Task: estimate the RPBE result for As₂BeGe (#160).
Answer: conventional cell volume (hexagonal axes, 12 atoms) 256.2 Å³ and volume per atom 21.35 Å³

Q: What does r²SCAN give for thortveitite-type Ca2As2O7 (C2/m)?
A: The conventional cell volume (22 atoms) is 316.8 Å³.

Task: estimate the r²SCAN result for CuIn₅Se₈ (#216).
Answer: conventional cell volume 1430 Å³, number of formula units Z 4 and volume per atom 25.53 Å³

Q: What does r²SCAN give for Ir₆TiZr (#123)?
A: The conventional cell volume is 119.2 Å³, the number of formula units Z is 1 and the volume per atom is 14.89 Å³.